r2SCAN run on Sc5RuCu4 (space group P4/mmm) finished: shear modulus = 47.1 GPa, E-modulus = 123 GPa, Poisson's ratio = 0.30, calculated density = 5.72 g/cm³, incompressibility K = 104 GPa, universal elastic anisotropy (A_U) = 0.05
r²SCAN+U run on Ni9O10 (space group P-1) finished: shear modulus = 98 GPa, E-modulus = 250 GPa
r²SCAN+rVV10 run on Y2O2Se (space group I4/mmm) finished: shear modulus = 33 GPa, E-modulus = 89 GPa
r2SCAN run on Na3LiWO5 (space group P-1) finished: shear modulus = 46.7 GPa, E-modulus = 114 GPa, Poisson's ratio = 0.22, calculated density = 4.98 g/cm³, incompressibility K = 61.2 GPa, universal elastic anisotropy (A_U) = 1.2
r2SCAN run on TiTaWMo (space group F-43m) finished: shear modulus = 54.5 GPa, E-modulus = 151 GPa, Poisson's ratio = 0.38, calculated density = 13 g/cm³, incompressibility K = 218 GPa, universal elastic anisotropy (A_U) = 0.11
r2SCAN run on Ca3Rh4Al12 (space group P63/mmc) finished: shear modulus = 76.0 GPa, E-modulus = 187 GPa, Poisson's ratio = 0.23, calculated density = 4.44 g/cm³, incompressibility K = 114 GPa, universal elastic anisotropy (A_U) = 0.06
r2SCAN run on WRe3Fe4P4 (space group Pmc2_1) finished: shear modulus = 172 GPa, E-modulus = 437 GPa
r2SCAN run on LaMgNi2Ge2 (space group P-3m1) finished: shear modulus = 54.7 GPa, E-modulus = 139 GPa, Poisson's ratio = 0.27, calculated density = 6.68 g/cm³, incompressibility K = 101 GPa, universal elastic anisotropy (A_U) = 0.92
r2SCAN run on ScZr2P2 (space group P4/mbm) finished: shear modulus = 91.8 GPa, E-modulus = 224 GPa, Poisson's ratio = 0.22, calculated density = 5.36 g/cm³, incompressibility K = 131 GPa, universal elastic anisotropy (A_U) = 0.05
r²SCAN+rVV10 run on C12H8BrCuN2 (space group P-1) finished: shear modulus = 5.0 GPa, E-modulus = 12.9 GPa, Poisson's ratio = 0.28, calculated density = 1.96 g/cm³, incompressibility K = 8.3 GPa, universal elastic anisotropy (A_U) = 6.0
r2SCAN run on Ta4NiGa (space group I422) finished: shear modulus = 89.5 GPa, E-modulus = 236 GPa, Poisson's ratio = 0.32, calculated density = 14.6 g/cm³, incompressibility K = 215 GPa, universal elastic anisotropy (A_U) = 0.14
r2SCAN run on α-BP3N6 finished: shear modulus = 146 GPa, E-modulus = 347 GPa, Poisson's ratio = 0.19, calculated density = 3.26 g/cm³, incompressibility K = 188 GPa, universal elastic anisotropy (A_U) = 0.44
r2SCAN run on SrPtSi (space group P213) finished: shear modulus = 29.9 GPa, E-modulus = 80.6 GPa, Poisson's ratio = 0.35, calculated density = 7.48 g/cm³, incompressibility K = 87.5 GPa, universal elastic anisotropy (A_U) = 0.45
r2SCAN run on MnCoSn4 (space group P4/mcc) finished: shear modulus = 41 GPa, E-modulus = 103 GPa
r2SCAN run on Nb2V2W (space group Cmcm) finished: shear modulus = 59.6 GPa, E-modulus = 161 GPa, Poisson's ratio = 0.35, calculated density = 9.95 g/cm³, incompressibility K = 179 GPa, universal elastic anisotropy (A_U) = 0.45
r2SCAN run on La5PtIn2 (space group Pbam) finished: shear modulus = 14.5 GPa, E-modulus = 39.2 GPa, Poisson's ratio = 0.35, calculated density = 7.13 g/cm³, incompressibility K = 39.7 GPa, universal elastic anisotropy (A_U) = 2.8
r2SCAN run on LaRu2Al2B (space group P4/mmm) finished: shear modulus = 99 GPa, E-modulus = 240 GPa
r²SCAN+rVV10 run on α-LiUO2(AsO4) finished: shear modulus = 23 GPa, E-modulus = 58 GPa
r2SCAN run on HfFe6Ge6 (space group Immm) finished: shear modulus = 83 GPa, E-modulus = 209 GPa
r2SCAN run on Ca2Ni4GaSi3 (space group P-4m2) finished: shear modulus = 49.8 GPa, E-modulus = 131 GPa, Poisson's ratio = 0.31, calculated density = 5.10 g/cm³, incompressibility K = 116 GPa, universal elastic anisotropy (A_U) = 0.58
r²SCAN+U run on β-CrAsO4 finished: shear modulus = 66.7 GPa, E-modulus = 166 GPa, Poisson's ratio = 0.25, calculated density = 4.70 g/cm³, incompressibility K = 104 GPa, universal elastic anisotropy (A_U) = 0.83
r2SCAN run on YCoSn (space group Pnma) finished: shear modulus = 51.2 GPa, E-modulus = 126 GPa, Poisson's ratio = 0.23, calculated density = 7.00 g/cm³, incompressibility K = 77.1 GPa, universal elastic anisotropy (A_U) = 0.25
r²SCAN+U run on Tl2CuMnCl6 (space group I4/m) finished: shear modulus = 13.1 GPa, E-modulus = 34.4 GPa, Poisson's ratio = 0.31, calculated density = 5.04 g/cm³, incompressibility K = 29.6 GPa, universal elastic anisotropy (A_U) = 0.85
r2SCAN run on Y4RhAl (space group F-43m) finished: shear modulus = 32.1 GPa, E-modulus = 82.9 GPa, Poisson's ratio = 0.29, calculated density = 5.22 g/cm³, incompressibility K = 65.9 GPa, universal elastic anisotropy (A_U) = 0.02
r2SCAN run on FeCo4Ni7 (space group P-1) finished: shear modulus = 104 GPa, E-modulus = 268 GPa
r2SCAN run on UCoAl (space group P-62m) finished: shear modulus = 50 GPa
r2SCAN run on NbS (space group P-6m2) finished: shear modulus = 106 GPa, E-modulus = 267 GPa, Poisson's ratio = 0.26, calculated density = 6.64 g/cm³, incompressibility K = 188 GPa, universal elastic anisotropy (A_U) = 0.10
r2SCAN run on La2Al3Ge2 (space group C2/m) finished: shear modulus = 47.0 GPa, E-modulus = 116 GPa, Poisson's ratio = 0.23, calculated density = 5.33 g/cm³, incompressibility K = 71.5 GPa, universal elastic anisotropy (A_U) = 0.38
r2SCAN run on ScGaGe (space group Cmmm) finished: shear modulus = 43.3 GPa, E-modulus = 111 GPa, Poisson's ratio = 0.28, calculated density = 5.81 g/cm³, incompressibility K = 83.7 GPa, universal elastic anisotropy (A_U) = 0.55
r2SCAN run on CaMgF4 (space group C2/c) finished: shear modulus = 43.2 GPa, E-modulus = 111 GPa, Poisson's ratio = 0.28, calculated density = 3.18 g/cm³, incompressibility K = 84.3 GPa, universal elastic anisotropy (A_U) = 0.16
r2SCAN run on YHfAu4 (space group P4/mmm) finished: shear modulus = 51.3 GPa, E-modulus = 137 GPa, Poisson's ratio = 0.34, calculated density = 15 g/cm³, incompressibility K = 138 GPa, universal elastic anisotropy (A_U) = 1.2
r2SCAN run on Sc3NbSn2C2 (space group P3m1) finished: shear modulus = 73.9 GPa, E-modulus = 183 GPa, Poisson's ratio = 0.24, calculated density = 5.83 g/cm³, incompressibility K = 115 GPa, universal elastic anisotropy (A_U) = 0.02